| compound | space group | functional | calculated DD-RSH-CAM minimum direct gap minus fundamental gap [eV] |
|---|---|---|---|
| ScAsO₄ | I4₁/a | DD-RSH-CAM with spin-orbit coupling | 0.23 |
| wurtzite BeS | - | DD-RSH-CAM | 1.61 |
| spinel CdIn₂O₄ | Fd3̄m | DD-RSH-CAM with spin-orbit coupling | 0.09 |
| HgZnSe₂ | I4̄2d | DD-RSH-CAM with spin-orbit coupling | 0.00 |